First-principles data

Al6Ge5 [R-3c], self-trapped electron polaron | r²SCAN (remark: no self-trapped carrier was found) | polaron binding energy 0.00 eV
CuGa3As2Te2 [P-4m2], self-trapped electron polaron | r2SCAN+rVV10 (remark: no self-trapped carrier was found) | polaron binding energy 0.00 eV
C9H6CrO3 [P21/m], self-trapped electron | r2SCAN+rVV10 | polaron binding energy 0.48 eV | depth of the level below the bottom of the conduction band 1.79 eV | distortion energy E_dist 1.31 eV